Calculations on monoclinic Cr1 Li1 O8 W2 (C2/c) with HSE06 hybrid DFT yield a max. abs. magnetic moment per Cr atom (within atomic spheres) of 2.43 Bohr magnetons.
Calculations on monoclinic Bi1 La1 S3 (P2$_{1}$/c) with HSE06 hybrid DFT yield a calculated band gap of 2.29 eV.
Calculations on monoclinic Mo2 Ta1 V6 (C2/m) with r2SCAN meta-GGA yield a Fermi-level density of states g(E$_{F}$) in the presence of SOC of 1.18 per eV per atom.
With r2SCAN meta-GGA, we obtain for tetragonal Ce1 Co1 P1 (I4$_{1}$md) a site-projected magnetic moment of Ce of 0.60 Bohr magnetons and a site-projected magnetic moment of Co of -0.74 Bohr magnetons.
With GGA-PBEsol, we obtain for monoclinic Ag2 Ga1 Sb1 Te4 (C2) a relative energy vs. Fmm2 ordering of 11.54 meV/atom.
Calculations on La3AgN3 (P4/mmm) with HSE06 hybrid DFT yield a wavenumber of the lowest-lying optical phonon at the Brillouin zone centre (negative if imaginary) of 91.00 1/cm.
With HSE06 hybrid DFT, we obtain for a native Cd interstitial (Cd$_\text{i}$) in orthorhombic Cd3 Mg1 Te4 (Amm2) (remark: further charges may be stable) an E(+/0) - E$_{VBM}$ of 1.70 eV and an E$_{CBM}$ - E(+/0) of 0.21 eV.
Calculations on orthorhombic Ba1 Ni1 Sn2 (Cmcm) with SevenNet-l3i5 (machine-learned potential) yield a Voigt–Reuss–Hill shear modulus of 15.16 GPa, a Young's modulus (Voigt–Reuss–Hill average) of 41.12 GPa, a Voigt-Reuss-Hill Poisson ratio ν$_{VRH}$ of 0.356, a longitudinal acoustic velocity (polycrystalline average) of 3.182 km/s, a transverse sound velocity v$_{t}$ of the polycrystalline aggregate of 1.505 km/s and a Debye temperature derived from elastic moduli of 168.3 K.